Task: estimate the DFT-r2SCAN result for YZr2B6 (space group P6/mmm).
Answer: shear modulus 212 GPa, elastic modulus 479 GPa, Poisson's ratio 0.13, density 5.72 g/cc, B 215 GPa and universal anisotropy 0.11

Task: estimate the r2SCAN+rVV10 with HSE06 band edges result for fluorine incorporated on the tellurium sublattice in GaInCuAgTe$_{4}$ (space group I$\bar{4}$, no. 82).
Answer: (1+/1-) CTL above the VBM 0.52 eV and (1+/1-) CTL below the CBM 0.59 eV

Q: What does r2SCAN+rVV10 give for C$_{28}$H$_{26}$FeN$_{4}$O$_{18}$ (space group P$\bar{1}$, no. 2)?
A: The local magnetic moment on Fe is 3.78 μB.

Q: What does r2SCAN+rVV10 give for C$_{12}$H$_{12}$Br$_{2}$CdN$_{2}$ (space group C2/c, no. 15)?
A: The elastic stiffness constant C$_{46}$ is 1.4 GPa.

Q: What does DFT-r2SCAN give for ZrHfON$_{2}$ (space group I4mm, no. 107) (remark: signs depend on the cell's orientation)?
A: The r51 Pockels coefficient is -1.29 pm/V, the r33 Pockels coefficient is 0.69 pm/V and the r13 Pockels coefficient is -0.44 pm/V.

Task: estimate the r2SCAN+rVV10 result for OsCl$_{2}$F$_{3}$ (space group P$\bar{1}$, no. 2).
Answer: absolute local spin moment on Os including SOC 1.14 μB and absolute local spin moment on Cl including SOC 0.17 μB

Task: estimate the r2SCAN+rVV10 result for PbLu2Te4 (space group P2/m).
Answer: electron effective mass m$_{e}$* along the b direction 0.27 m0, electron effective mass m* parallel to the reciprocal axis a* 0.49 m0 and electron effective mass m$_{e}$* along the c direction 0.94 m0

Task: estimate the r2SCAN+U+rVV10 result for Na$_{2}$Co$_{2}$(C$_{2}$O$_{4}$)$_{3}$·2H$_{2}$O (space group P2$_{1}$/c, no. 14).
Answer: elastic stiffness constant C$_{11}$ 114 GPa, elastic stiffness constant C$_{12}$ 38.5 GPa, elastic stiffness constant C$_{13}$ 19.1 GPa, elastic stiffness constant C$_{22}$ 67.0 GPa, elastic stiffness constant C$_{23}$ 22.9 GPa and elastic stiffness constant C$_{33}$ 32.1 GPa

Q: What does DFT (LDA) give for ZnHg$_{2}$Se$_{2}$Te (space group I$\bar{4}$m2, no. 119)?
A: The lowest optical-branch frequency at the BZ center (negative for an imaginary mode) is 20.21 cm⁻¹.

Task: estimate the DFT-r2SCAN result for Sr$_{3}$SbBO$_{3}$ (space group P6$_{3}$/mmc, no. 194) (T = 300 K).
Answer: lattice contribution to the thermal conductivity 3.0 W/mK, lattice thermal conductivity without isotope scattering 3.0 W/mK, lattice thermal conductivity at a grain size of 100 nm 2.2 W/mK, lattice heat diffusivity 1.9 mm²/s, constant-volume heat capacity 1.55 MJ/(m³ K) and heat-capacity-weighted phonon–phonon linewidth in per cent of frequency 2.3

Q: What does DFT-r2SCAN give for CoSeI (space group Pmmn, no. 59)?
A: The mean sphere-integrated spin moment per Co atom is 0.23 μB.

Q: What does HSE06+BSE give for Ca2HfSnO6 (space group C2/m)?
A: The BSE refractive index at 589 nm is 2.071.

Q: What does DFT-r2SCAN give for Ga$_{5}$Co$_{6}$Cr (space group Cmmm, no. 65)?
A: The incompressibility is 182 GPa.

Task: estimate the HSE06+D3 result for Ca3TeO6 (space group P21/c).
Answer: ΔE$_{f}$ -2.58 eV/atom

Q: What does r2SCAN+rVV10 give for CeTlKBr$_{6}$ (space group P4$_{2}$nm, no. 102)?
A: The NN Ce–Br separation is 2.79 Å, the NN K–Br separation is 3.19 Å and the NN Tl–Br separation is 3.19 Å.

Task: estimate the r2SCAN + SOC result for n-type conduction in Sr$_{5}$BaO$_{6}$ (space group C2/m, no. 12).
Answer: Seebeck coefficient S at T = 900 K and doping concentration 1e+18 cm⁻³ -660 uV/K, Seebeck coefficient S at T = 900 K and doping concentration 1e+19 cm⁻³ -462 uV/K, Seebeck coefficient S at T = 900 K and doping concentration 1e+20 cm⁻³ -268 uV/K and Seebeck coefficient S at T = 900 K and doping concentration 1e+21 cm⁻³ -96 uV/K

Q: What does r2SCAN with HSE06 band edges give for Ge on Zn's site in stannite Cu2ZnGeSe4 (space group I-42m) (remark: further charges may be stable)?
A: The free-to-bound emission linewidth at 300 K (hole capture in charge state 0) is 0.24 eV.

Task: estimate the DFT-r2SCAN result for La2Ga2Te2SeS (space group Pm).
Answer: hole effective mass (harmonic mean over directions) 0.349 m0, G$_{Hill}$ 29.34 GPa, E$_{VRH}$ 73.28 GPa, alloy formation enthalpy from the Pm parent compounds LaGaTeSe and LaGaTeS 3.494 meV/atom, ν (Hill average) 0.249 and polycrystalline longitudinal sound velocity 3.809 km/s

Q: What does r2SCAN + SOC give for AgK$_{2}$SbCl$_{6}$ (space group P$\bar{1}$, no. 2)?
A: The VB spin splitting is 0.00 meV, the valence-band spin-splitting strength α$_{v}$ is 0.00 eV Å, the conduction-band spin splitting is 0.00 meV and the conduction-band spin-splitting coefficient α is 0.00 eV Å.

Q: What does DFT-r2SCAN give for β-K2SO4-type Tl$_{2}$SeO$_{4}$?
A: The elastic stiffness constant C$_{11}$ is 36.9 GPa, the elastic stiffness constant C$_{12}$ is 18.5 GPa, the elastic stiffness constant C$_{13}$ is 15.6 GPa, the elastic stiffness constant C$_{22}$ is 42.9 GPa, the elastic stiffness constant C$_{23}$ is 24.8 GPa and the elastic stiffness constant C$_{33}$ is 28.4 GPa.

Task: estimate the DFT-r2SCAN result for Rh$_{3}$Sb$_{2}$As$_{2}$ (space group P2$_{1}$/c, no. 14).
Answer: ρλ along the worst axis 25.9 ×10⁻¹⁶ Ω m²

Task: estimate the PBEsol+D3(BJ) result for Zn$_{4}$CdS$_{2}$Se$_{3}$ (space group Imm2, no. 44) ((100) in-plane biaxial strain of -3%).
Answer: hole effective mass (harmonic mean over directions) 0.289 m0, strain energy 13.50 meV/atom and average of the two in-plane principal stresses (tension taken as positive) -3.350 GPa

Q: What does DFT-r2SCAN give for NbTi$_{2}$N (space group R$\bar{3}$m, no. 166)?
A: The unscreened Drude plasma frequency ħω_p is 4.26 eV, the lowest bare plasma energy over all polarisations is 3.68 eV, the ħω of the lowest plasmon is 17.13 eV, the solar absorptivity of the opaque material is 42 %, the visible transmittance T$_{vis}$ at a film thickness of 10 nm is 22 % and the spectral width of the indefinite-permittivity range is 0.00 eV.

Q: What does DFT-r2SCAN give for Ga$_{3}$Pt$_{2}$Mg$_{4}$ (space group C2/m, no. 12)?
A: The elastic stiffness constant C$_{11}$ is 121 GPa, the elastic stiffness constant C$_{12}$ is 62.9 GPa, the elastic stiffness constant C$_{13}$ is 42.0 GPa, the elastic stiffness constant C$_{22}$ is 177 GPa, the elastic stiffness constant C$_{23}$ is 58.1 GPa and the elastic stiffness constant C$_{33}$ is 141 GPa.